[r2SCAN with spin-orbit coupling] vacancy-ordered double perovskite Rb2SnBr6: linear coefficient of the conduction edge's spin splitting in r2SCAN = 0.00 eV Å, share of Rashba's pattern in the conduction edge's spins in r2SCAN = 0.00 %, valley splitting of the valence edge in r2SCAN = 0.000 meV